Calculated properties

1. monoclinic HfPN3 [C2/c], CB electrons: HSE06 with spin–orbit coupling largest ratio of power factor to scattering time at 300 K 17 ×10¹⁰ W/(m K² s), largest ratio of power factor to scattering time at 600 K 30 ×10¹⁰ W/(m K² s), largest ratio of power factor to scattering time at 900 K 39 ×10¹⁰ W/(m K² s)